Simulation summary

Formula & Symmetry & Case & experimental value & Functional & Result \\
\hline
AgNp$_{3}$O$_{12}$Tl$_{2}$ & R$\bar{3}$m, #166 & - & - & r²SCAN & in-plane (ab) electron effective mass 31 m_e \\
Al$_{2}$Ga$_{2}$S$_{5}$Se & C2, #5 & - & - & GGA-PBEsol & lowest zone-center optical phonon frequency (negative if imaginary) 89.54 cm-1; relative permittivity ε$_{r}$ (electronic contribution, averaged over directions) 9.562; directionally averaged long-wavelength refractive index 3.092 \\
wurtzite BeO & P63mc & +1% biaxial strain in the (10-10) plane & unstrained BeO (hexagonal, P63mc): refractive index 1.72 (at 589 nm); unstrained BeO (wurtzite, P63mc): electronic permittivity 3 & r²SCAN & lowest zone-center optical phonon frequency (negative if imaginary) 335.8 cm-1; relative permittivity ε$_{r}$ (electronic contribution, averaged over directions) 2.952; directionally averaged long-wavelength refractive index 1.718 \\
PdPb2 on 3C-SiC(001) & - & - & - & r²SCAN & γ$_{int}$ 1.05 J/m² \\